Calculated properties

Task: estimate the PBEsol, harmonic result for Ca2Mg2Hg [I4/mmm, no. 139].
Answer: ratio of the lowest phonon gap's upper edge to its lower (1 if there is no gap) by PBEsol 1, zero-point energy by PBEsol 24.1 meV per atom and vibrational entropy at 298 K by PBEsol 202.5 J/(mol K)

Task: estimate the PBEsol, quasi-harmonic to first order, at constant pressure, with the electrons' part, if any result for Mn4BeB4 [Immm, no. 71].
Answer: heat capacity at constant pressure at 300 K by PBEsol 157.5 J/(mol K)